Calculated properties

When Y5In2O2 (space group Imma) is calculated with r²SCAN with the coupling to phonons, the Sommerfeld coefficient γ in r2SCAN, with any correction for spin-orbit coupling is 12.27 mJ/(mol K²).

We ran r²SCAN with the coupling to phonons on orthorhombic CaNiIn$_4$ (space group Cmcm, orthorhombic) and found that its Sommerfeld coefficient γ in r2SCAN, with any correction for spin-orbit coupling is 6.11 mJ/(mol K²).

We ran r²SCAN with the coupling to phonons on Mg8In (space group C2/m) (spin-orbit: if heavy) and found that its Sommerfeld coefficient γ in r2SCAN, with any correction for spin-orbit coupling is 10.24 mJ/(mol K²).

When hexagonal Hf$_3$Ti$_7$Ga$_3$Sb$_3$ (space group P-62m, hexagonal) is calculated with Eliashberg theory (on r²SCAN's linear response, with PBEsol's spin-orbit correction), the Sommerfeld coefficient γ in r2SCAN, with any correction for spin-orbit coupling is 23.20 mJ/(mol K²), the superconducting temperature by anisotropic Eliashberg theory in r2SCAN, with any correction for spin-orbit coupling is 0.0 K, the electron-phonon coupling λ is 0.27, the superconducting temperature by isotropic Eliashberg theory is 0.0 K, the product of λ and the phonons' mean square energy in r2SCAN, with any correction for spin-orbit coupling is 115 meV² and the logarithmic mean energy of the phonons that couple in r2SCAN, with any correction for spin-orbit coupling is 16.6 meV.

We ran r²SCAN with the coupling to phonons on cubic Sc$_2$N (space group Fd-3m, cubic) (spin-orbit: if heavy) and found that its Sommerfeld coefficient γ in r2SCAN, with any correction for spin-orbit coupling is 6.86 mJ/(mol K²).

We ran r²SCAN with the coupling to phonons on Y8P3S4 (space group R-3m) (spin-orbit: if heavy) and found that its Sommerfeld coefficient γ in r2SCAN, with any correction for spin-orbit coupling is 14.29 mJ/(mol K²).

We ran r²SCAN with the coupling to phonons on monoclinic NiBe$_3$ (space group P2$_1$/m, monoclinic) and found that its Sommerfeld coefficient γ in r2SCAN, with any correction for spin-orbit coupling is 3.38 mJ/(mol K²).

When cubic TaRu$_2$Zn (space group Fm-3m, cubic) is calculated with Eliashberg theory (on r²SCAN's linear response, with PBEsol's spin-orbit correction), the Sommerfeld coefficient γ in r2SCAN, with any correction for spin-orbit coupling is 11.41 mJ/(mol K²), the superconducting temperature by anisotropic Eliashberg theory in r2SCAN, with any correction for spin-orbit coupling is 0.9 K, the electron-phonon coupling λ in r2SCAN, with any correction for spin-orbit coupling is 0.44, the superconducting temperature by isotropic Eliashberg theory in r2SCAN, with any correction for spin-orbit coupling is 0.6 K, the London penetration depth without defects in r2SCAN, with any correction for spin-orbit coupling is 50 nm and the coherence length without defects in r2SCAN, with any correction for spin-orbit coupling is 624 nm.

We ran r²SCAN with the coupling to phonons on rhombohedral Zr$_2$CO (space group R-3m, rhombohedral) (spin-orbit: if heavy) and found that its Sommerfeld coefficient γ in r2SCAN, with any correction for spin-orbit coupling is 3.59 mJ/(mol K²).

We ran r²SCAN with the coupling to phonons on orthorhombic Mg$_6$RhAg$_5$ (space group Immm, orthorhombic) and found that its Sommerfeld coefficient γ in r2SCAN, with any correction for spin-orbit coupling is 12.07 mJ/(mol K²).